Q: What does WC give for LaAgF4 (P4/mmm)?
A: The volume is 16 Å³ per atom.

Task: estimate the r2SCAN+SOC result for PbKCl3 (Cmcm).
Answer: valence spin splitting 0.00 meV, valence spin splitting coefficient α 0.00 eV Å, conduction spin splitting 0.00 meV and conduction spin splitting coefficient α 0.00 eV Å

Q: What does r2SCAN+rVV10 with HSE06 band edges give for WSeTe on PtTeS (remark: unreliable, as it has next to no gap; this method failed a lab check: barrier for holes)?
A: The hole barrier from the lower sheet into the upper is -1.31 eV.

Task: estimate the r²SCAN result for Li4GeSe4 (Cmcm).
Answer: electron density of states mass 1.1 m_e, effective density of conduction states at 300 K 2.9e+19 per cm³, distance to the next conduction band 0.82 eV, hole mass 1.3 m_e, hole density of states mass 1.7 m_e and effective density of valence states at 300 K 5.5e+19 per cm³

Q: What does r²SCAN give for Li2O2 (dilithium peroxide) (P-6)?
A: The formation energy is -1.5 eV per atom.
Experiment gives Li2O2 (P63/mmc) a formation enthalpy of -634.3 kJ/mol (298 K).

Q: What does r²SCAN give for AlZn5Ti6 (Cmmm)?
A: The elastic constant (C11) is 228 GPa, the elastic constant (C12) is 18.9 GPa, the elastic constant (C13) is 123 GPa, the elastic constant (C22) is 230 GPa, the elastic constant (C23) is 122 GPa and the elastic constant (C33) is 129 GPa.

Q: What does PET-OMat-S (machine-learned potential) give for CaIn2PbI3Br3 (P1)?
A: The volume is 42 Å³ per atom.

Task: estimate the r2SCAN+rVV10 result for C4H5O3F3 (P-1).
Answer: gap slope with pressure -70.5 meV/GPa, computed gap slope with log volume 0.93 eV, computed least direct gap slope with log volume 0.83 eV and hydrostatic bulk modulus 13.1 GPa